AgHg$_2$AlS$_4$ [I$\bar{4}$2m], Li at the Hg position, in the growth limit that most favours this defect by r²SCAN with HSE06 band edges (remark: further charges may be stable) → formation energy with Fermi level in mid gap 0.32 eV
TiWIr$_6$ [P$\bar{6}$m2] by r2SCAN → volume 14.3 Å³ per atom
LiTi3O6 [Cm] by r2SCAN → net moment 0.10 μB per atom
HfCoPtZn [F$\bar{4}$3m] by r2SCAN → log moment slope with log volume 0.91, hydrostatic bulk modulus 175 GPa
Hf$_2$Ni$_2$Cu [P4/mbm] by r2SCAN → volume 15.2 Å³ per atom
Ba$_6$Er$_2$Ga$_4$O$_{15}$ [P2/c] by r2SCAN → electron mass (at 4° from the normal to the bc plane) 0.39 m_e, electron mass (along b) 0.53 m_e, electron mass (at 4° from c) 0.60 m_e
Ti$_2$PdIrSiGe [P2$_1$], superlattice period 2 + 2 by r2SCAN → density of states within about 0.4 eV of the Fermi level 0.563 states/eV per atom
TiTc [Pm$\bar{3}$m] by r2SCAN → strongest Raman line efficiency 0 ×10⁻⁹ per cm per sr, total Raman efficiency 0 ×10⁻⁹ per cm per sr
Tl(10$\bar{1}$0)–1L-MoSe$_2$ interface by r²SCAN+rVV10 → unrelaxed work of separation 0.417 J/m², spacing 3.029 Å, work function of the contact 3.670 eV, change of vacuum level on adding the sheet 0.555 eV
GaV$_2$O$_6$ [Cm] by r²SCAN+U → energy above hull 79 meV/atom, density 3.97 g/cm³
CoNi2 [I41/amd] by r2SCAN → width of hyperbolic range 0.00 eV, mean interband ε2 from 800 to 2500 nm 42
BaCeCl$_4$ [C2/c] by r²SCAN+U → density 3.84 g/cm³
Na$_4$Mn$_3$PaSe$_8$ [R$\bar{3}$m] by r2SCAN → energy of formation -1.25 eV per atom
In8As7P [F-43m], (311) surface by r²SCAN+rVV10 → surface energy 0.86 J/m²
ZrIn$_3$ [I4/mmm] by r2SCAN → permittivity at 633 nm (ε1) 5.8, permittivity at 633 nm (ε2) 35
Sc$_2$Fe$_2$CP$_2$ [C2/m] by r²SCAN+SOC → magnetic anisotropy constant 0.27 MJ/m³, magnetic anisotropy energy 0.077 meV per magnetic atom
Ba$_2$OSe [I$\bar{4}$2d] by r²SCAN+rVV10 shifted to the HSE06 gap → onset of direct absorption at 1 per μm 3.53 eV, calculated onset above band gap 0.14 eV, onset of direct absorption at 10 per μm 3.94 eV, direct absorption at 589 nm 0.00 per μm, efficiency of an ideal solar cell 0.5 μm thick by direct absorption 1.1 %
Hg$_6$S$_2$SeTe$_3$ [Pmmm] by r2SCAN → density 9.484 g/cm³, mean distance to the nearest neighbour 2.900 Å, lattice constant a 4.131 Å, lattice constant b 5.880 Å, lattice constant c 12.47 Å, mean distance from the Hg site to its 6 nearest neighbours 2.934 Å
C$_{17}$H$_8$F$_3$N$_5$ [P$\bar{1}$] by r²SCAN+rVV10 → hole mass (at 12° from b) 4.0 m_e, hole mass (at 10° from the normal to the ab plane) 6.4 m_e, hole mass (at 14° from the normal to the bc plane) 19 m_e
MoWRh4 [P-1] by HSE06 → calculated band gap 0.00 eV
TmNb$_2$Al$_4$(110) [I4/mmm] by r²SCAN+rVV10 → surface energy 2.05 J/m²
La$_6$MnGe$_2$S$_{14}$ [P3] by r2SCAN → elastic constant (C15) -1.5 GPa
ScPdPtAg [Pmmm] by r2SCAN → interband ε2 (3 eV) 15, interband ε2 (5 eV) 7.9
CaAg$_2$As$_2$ [I4/mmm] by r2SCAN → field gradient Vzz (Ca) 0.56 ×10²¹ V/m², field gradient's asymmetry (Ca) 0.00, quadrupole coupling size (Ca) 0.553 MHz, highest NQR line (Ca) 0.119 MHz, field gradient Vzz (Ag) -1.47 ×10²¹ V/m², field gradient's asymmetry (Ag) 0.00
Ni$_2$Al [C2/m] by r2SCAN → resistivity times mean free path along worst axis 22.5 ×10⁻¹⁶ Ω m²
SnBi$_6$Sb$_2$Se [Imm2] by r²SCAN+rVV10 → width of the hyperbolic range of photon energy 0.00 eV, chroma C* 1, lightness L* 90, redness a* 0.00, yellowness b* 1, share of sunlight that a flat surface absorbs 28 %
MgPdZn [Imma] by r2SCAN → reflectance (450 nm) 57 %, reflectance (550 nm) 68 %, reflectance (633 nm) 69 %, reflectance (650 nm) 69 %
ordered NaGa$_{0.5}$Al$_{0.5}$Te$_2$ [I$\bar{4}$] by r²SCAN+rVV10 shifted to the HSE06 gap → calculated onset above band gap 0.30 eV, onset of direct absorption at 10 per μm 3.15 eV, direct absorption at 589 nm 0.00 per μm, efficiency of an ideal solar cell 0.5 μm thick by direct absorption 6.6 %
Cu$_2$O$_3$ [R$\bar{3}$c] by r²SCAN+U → bulk modulus 204 GPa
NiIr$_3$ [I4/mmm] by r²SCAN+SOC → magnetic anisotropy constant 3.75 MJ/m³, magnetic anisotropy energy 1.3 meV per magnetic atom, magnetic anisotropy field 35 T, magnetic hardness parameter 8.16, bound on the energy product 14 kJ/m³, spin magnetisation 0.27 T
β-Ga2O3 [C2/m], Be on Ga's site next to a vacancy of Ga by PBE0 (remark: Be_Ga–v_Ga(0) can rearrange into a lower defect; Be_Ga–v_Ga can rearrange into a lower defect) → metastable transition level above valence band (0/-1) 2.12 eV
ordered Ba$_{1.5}$Ca$_{3.5}$Ga$_2$ [C2/m] by r2SCAN → calculated band gap 0.00 eV